With HSE06, we obtain for a Ge-site vacancy in zinc-blende Si<sub>0.5</sub>Ge<sub>0.5</sub> (an ordered alloy) (remark: v_Ge(+1) can rearrange into a lower defect; v_Ge(0) can rearrange into a lower defect; at or just beyond a band edge in HSE06) a charge-state transition level (+/0) referenced to the VBM of -0.07 eV and a charge-state transition level (+/0) under the CBM of 1.17 eV.